Simulation summary

Formula, Symmetry, Functional, Remark, Result
C22F14, C2/m, r²SCAN+D3(BJ), -, conventional cell volume 870.2 Å³; number of atoms in the cell 72
Ni2AgCuIn8, P422, PET-OMat-S (machine-learned potential), -, conventional cell volume 242.7 Å³; number of atoms in the cell 12; volume per atom 20.23 Å³
Mo3Si4C7, R3m, SevenNet-l3i5 (machine-learned potential), -, conventional cell volume (hexagonal axes) 484.7 Å³; number of formula units Z 3; volume per atom 11.54 Å³
trigonal ScSiTe3, P-31m, rVV10, -, conventional cell volume (Z = 2) 311.2 Å³
Au, Im-3m, PET-OMat-S (machine-learned potential), -, conventional cell volume (2 atoms) 36.01 Å³
B1 MgO, -, DFT (LDA), -, conventional cell volume (8 atoms) 72.17 Å³
HoAlTeO6, P312, r²SCAN+rVV10, -, conventional cell volume (9 atoms) 104.7 Å³
orthorhombic Y2Sc2Ga3N7, Imm2, DFT-r2SCAN, -, conventional cell volume 324.3 Å³; number of formula units Z 2; volume per atom 11.58 Å³
tetragonal W2TaMoGe2Si6, I4mm, DFT-PBEsol, -, conventional cell volume (Z = 2) 335.5 Å³; volume per atom 13.98 Å³
tetragonal YAgS2, P-42_1m, DFT (LDA), -, conventional cell volume (Z = 2) 163.3 Å³
orthorhombic Ga2Al2N3As, Cmm2, Hartree-Fock, -, conventional cell volume 216.6 Å³; number of formula units Z 2
CeCr2IO8, Cmmm, DFT-r2SCAN, -, conventional cell volume (24 atoms) 285.8 Å³
Ba2CrTaO6, Fm-3m, DFT-r2SCAN, not the ground state, conventional cell volume 522.8 Å³; number of formula units Z 4
monoclinic Ga2AlInO6, Cm, DFT-PBE, -, conventional cell volume 232.0 Å³; number of atoms in the cell 20
trigonal GaBNP, P3m1, MACE-MPA-0+D3(BJ) (machine-learned potential), -, conventional cell volume 46.95 Å³; number of formula units Z 1
tetragonal Pd5AuIn4, P4/mmm, DFT-r2SCAN, -, conventional cell volume (10 atoms) 171.6 Å³
cubic HfPtCuIn, F-43m, DFT-PBEsol, -, conventional cell volume (16 atoms) 266.4 Å³
monoclinic PNO, Cc, PBEsol+D3(BJ), -, conventional cell volume (Z = 4) 141.5 Å³
hexagonal Ti2RhPtIn2, P-6m2, DFT-PBEsol, -, conventional cell volume 99.53 Å³; number of formula units Z 1
monoclinic InGaSbAs, Cm, DFT-PBEsol, -, conventional cell volume 682.9 Å³; number of atoms in the cell 24
monoclinic Pb2SnS2Se, Cm, PET-OMat-S (machine-learned potential), doubtful, conventional cell volume (Z = 2) 328.3 Å³; volume per atom 27.36 Å³
orthorhombic V2O4·H2O, Fmm2, DFT-r2SCAN, -, conventional cell volume 429.1 Å³; number of atoms in the cell 36; volume per atom 11.92 Å³
monoclinic AgSn2Bi, P2_1/m, WC, -, conventional cell volume 205.3 Å³; number of atoms in the cell 8
monoclinic SnGe3Se4, C2/m, DFT-r2SCAN, -, conventional cell volume (16 atoms) 377.0 Å³